r2SCAN run on Sn₃InBa₄ (Pmm2) finished: real part of the dielectric function at 633 nm = 8.3, imaginary relative permittivity (2nk) at 633 nm = 15
r2SCAN run on Zr₂MgGe₂ (P4/mbm) finished: real part of the dielectric function at 633 nm = 8.7, imaginary relative permittivity (2nk) at 633 nm = 20
r2SCAN+rVV10 run on Ba2PdAuP2 (P-6m2) finished: real part of the dielectric function at 633 nm = 7.1, imaginary relative permittivity (2nk) at 633 nm = 7.8
r2SCAN run on Pt2AgAu9 (P4/mmm) finished: real part of the dielectric function at 633 nm = -7.5, imaginary relative permittivity (2nk) at 633 nm = 13
r2SCAN run on Zn₂Mg₅ (C2/c) finished: real part of the dielectric function at 633 nm = -29, imaginary relative permittivity (2nk) at 633 nm = 20
r2SCAN run on Sr3Ga2SnSi (Imm2) finished: real part of the dielectric function at 633 nm = 11, imaginary relative permittivity (2nk) at 633 nm = 13
r2SCAN run on NiHoC₂ (Amm2) finished: real part of the dielectric function at 633 nm = 8.3, imaginary relative permittivity (2nk) at 633 nm = 16
r2SCAN run on Ga₂InSc₂ (P4/mbm) finished: real part of the dielectric function at 633 nm = 2.0, imaginary relative permittivity (2nk) at 633 nm = 19